First-principles data

Within HSE06, as a correction to r2SCAN+rVV10, the (01-12) surface of rhombohedral LiSbF6 [R-3] is found to have an E_vac − E_VBM (HSE06) of 12.40 eV and an electron affinity χ of the lowest-energy surface calculated with HSE06 of 4.64 eV.

triclinic C13H19Cl2NO [P-1] was studied in DFT-HSE06, where its calculated Eg (direct) equals 3.94 eV and its bandgap calculated with spin–orbit coupling (SOC) equals 3.86 eV.